Computed values

1. Mo3S2Cl6 (P3m1, #156): DFT-PBEsol unit cell volume (11 atoms) 255.6 Å³
2. NiCdTi2O6 (R3, #146): DFT-PBEsol volume of the unit cell (hexagonal axes) 321.1 Å³, number of atoms in the cell 30
3. HfN (P6_3/mmc, #194): DFT-r2SCAN volume of the unit cell 46.44 Å³, number of atoms in the cell 4
4. Hf4Bi3Sb5 (Fmm2, #42): DFT-HSE06 unit cell volume 1199 Å³, number of formula units Z 4, volume per atom 24.98 Å³
5. KAuS2 (P4/mbm, #127): DFT-r2SCAN volume of the conventional unit cell 198.5 Å³, number of atoms in the cell 8
6. NaAlSi (P4/nmm, #129): DFT-PBEsol unit cell volume (6 atoms) 122.9 Å³
7. ordered In0.5Ga0.5P (Pmn2_1, #31): PET-OMAD-S (machine-learned potential) cell volume V (8 atoms) 180.9 Å³
8. Tl2Cd2CuO6 (I4/mmm, #139): DFT-PBE cell volume V 310.0 Å³, number of atoms in the cell 22
9. ullmannite-type PdSbS: DFT-r2SCAN conventional cell volume (12 atoms) 243.4 Å³
10. Sc6GaSi2 (Immm): DFT-r2SCAN unit cell volume (Z = 4) 738.0 Å³
11. NaSr2O (Cmme, #67): DFT-r2SCAN unit-cell volume 609.9 Å³, number of formula units Z 4
12. Ag3TaS2Te2 (Cmm2, #35): PET-OMat-S (machine-learned potential) conventional cell volume 494.1 Å³, number of formula units Z 2